Computed values

Rh6IrPt4 (#12) was studied in r2SCAN, where its total spin moment equals 0.00 μB per formula unit.